DFT results

Q: What does DFT-r2SCAN give for MgLiSb (P42/mmc, #131)?
A: The highest Γ-point phonon frequency without LO–TO splitting is 349 cm⁻¹, the wavenumber of the most intense infrared absorption band is 209 cm⁻¹, the fraction of the total IR intensity in the strongest line is 56 %, the maximum IR mode intensity is 566 km/mol per formula unit and the volume-normalized sum of all IR mode intensities is 13.96 km/mol per Å³.

Q: What does DFT-r2SCAN give for Pb(OH)I (Pnma)?
A: The highest Γ-point phonon frequency without LO–TO splitting is 3721 cm⁻¹, the Raman shift of the most intense peak is 51 cm⁻¹, the absolute Raman efficiency of the dominant line at wavenumbers greater than 50 cm⁻¹ is 997.2 10⁻⁹ per cm and steradian, the total Raman dS/dΩ (non-LO modes with ω > 50 cm⁻¹) is 2994.2 10⁻⁹ per cm and steradian and the area of the strongest Raman peak normalized to the total area above 50 cm⁻¹ (LO phonons omitted) is 33 %.

Q: What does DFT-r2SCAN give for K3WO3(PO4) (P3m1)?
A: The highest Γ-point phonon frequency without LO–TO splitting is 1127 cm⁻¹, the Raman shift of the strongest line from 120 to 400 cm⁻¹ is 375 cm⁻¹, the Raman efficiency of the most intense line between 120 and 400 cm⁻¹ is 36.6 10⁻⁹ per cm and steradian, the total Raman scattering efficiency in the 120–400 cm⁻¹ range (excluding LO modes) is 78.1 10⁻⁹ per cm and steradian and the integrated intensity of the strongest Raman peak between 120 and 400 cm⁻¹ relative to the whole spectrum is 10 %.

Q: What does DFT-r2SCAN give for GdMn2H6 (F-43m)?
A: The highest Γ-point phonon frequency without LO–TO splitting is 1741 cm⁻¹, the lowest optic-mode frequency ω_opt,min is 109 cm⁻¹ and the frequency of H vibrating in phase with its periodic images is 1149 cm⁻¹.